[r2SCAN] Ba8Bi4O17 in Cm: NLO coefficient d_powder = 27.2 pm/V, largest second-harmonic generation d coefficient for all-parallel polarisations = 53.9 pm/V, Miller δ = 0.427 pm/V